Calculated properties

| Crystal | Space group | System | Method | Remark | Result | observed |
|---|---|---|---|---|---|---|
| Zr2S3 | R-3 | - | DFT (r2SCAN) | - | modulus of elasticity in shear 49.7 GPa; Young's modulus 124 GPa; Poisson ratio (ν) 0.24; crystallographic density D_x 4.39 g/cm³; B 80.1 GPa; universal anisotropy factor A_U 0.15 | Zr2S3 (phase not stated): density = 4.29 g/cm³ |
| RhAg3Zn4(110) surface | P4/mmm | 8.6 Å film | r²SCAN+D3(BJ)-ATM | - | electron work function 4.6 eV | - |
| LiSrBO3 | P21/c | at 300 K | DFT (r2SCAN) | - | median mean free path of heat-carrying phonons 25 nm; median v_g of heat-carrying phonons 2.9 km s⁻¹; median lifetime of heat-carrying phonons 7.2 ps | - |
| Ca5Au2N4(001) surface | P4/ncc | - | DFT (r2SCAN) | - | surface energy σ 0.8 J m-2 | - |
| FeCo4Ga | C2/m | - | DFT (r2SCAN) | - | largest site-resolved magnetic moment 3.01 Bohr magnetons; μ_0M 1.67 T; abs((N_↑ − N_↓)/(N_↑ + N_↓)) at E_F 57 %; energy gain of the FM state over the most stable alternative spin configuration 52 meV per magnetic atom | - |
| PbCe4S8 | C2/m | - | r²SCAN+rVV10 | - | average Bader volume of Pb 25.2 Å^3; average Bader volume of Ce 19.9 Å^3; average Bader volume of S 34.8 Å^3 | - |
| C3H7O8Yb | P-1 | - | r²SCAN+rVV10 | - | average Bader volume of Yb 11.8 Å^3; average Bader volume of H 3.4 Å^3; average Bader volume of C 5.7 Å^3; average Bader volume of O 16.0 Å^3 | - |
| Mg31ZnO32 | Pm-3m | - | DFT (r2SCAN) | - | avg. Bader charge (Mg) 1.74 e; avg. Bader charge (Zn) 1.30 e; avg. Bader charge (O) -1.73 e | - |
| AlGaAs2(001)–Sn interface | - | - | r²SCAN with HSE06 band edges | this method failed a lab check: a barrier's change between two contacts on one III–V crystal; this method failed a lab check: a barrier's change between two nitrides or other such compounds on Si or Ge | n-type Schottky barrier 0.831 eV; p-type Schottky barrier 0.908 eV | - |
| Nd3BeCrS7 | P63 | - | DFT (r2SCAN) | - | largest phonon frequency in the Brillouin zone 548 cm^-1; zone-center wavenumber ν_LO of the highest longitudinal mode 539 cm^-1; arithmetic mean of the phonon frequencies 225 cm^-1; Θ_D from the first moment of the phonon DOS 431 K; maximum phonon gap 139 cm^-1; energy of zero-point lattice vibrations 41.8 meV atom⁻¹ | - |
| La2Pd9In | Cmmm | - | DFT (r2SCAN) | - | Im ε_inter at ħω = 3 eV 12; Im ε_inter at ħω = 5 eV 6.5 | - |
| CaSn(OH)2Br2 | P3m1 | - | DFT (r2SCAN) | - | electron eff. mass (ab plane) 0.47 m_e; electron effective mass along c 0.54 m_e | - |